Calculated properties

r2SCAN+U+rVV10 predicts that InCrI6 [C2] has a net moment per formula unit of 0.00 μB.

r2SCAN meta-GGA gives TiCo5 [Cmmm] (remark: doubtful) a net magnetic moment of 6.90 μB per formula unit.

r2SCAN+rVV10 gives Rb3Sc2PuS6 [C2/m] a total magnetic moment per formula unit of 5.00 μB.

r2SCAN meta-GGA gives Ra2LaPaO6 [C2/m] a total magnetic moment per formula unit of 0.00 μB.

r2SCAN meta-GGA gives ScTa3N6 [R-3] a net moment per formula unit of 0.00 μB.

r2SCAN+U predicts that Zn3Ni3(AsO4)4 [P2_1/c] has a magnetic moment of 0.00 μB/formula unit.

r2SCAN+rVV10 gives In2SbP [I-42d] a total magnetic moment of 0.00 μB per formula unit.

r2SCAN+rVV10 gives Sr11InSb9 [Iba2] a total magnetization per formula unit of 0.00 Bohr magnetons.

HSE06 hybrid DFT gives Cs2Pd3Se4 [Fmmm] a magnetic moment per formula unit of 0.00 μB.

r2SCAN meta-GGA predicts that FeNiP [Pnma] has a magnetic moment of 0.00 μB per formula unit.

r2SCAN meta-GGA gives La2Mn2AlGe3 [I-4m2] a magnetic moment per formula unit of 0.01 μB.

r2SCAN meta-GGA predicts that PaPSe [I4/mmm] has a total magnetic moment of 0.00 μB per formula unit.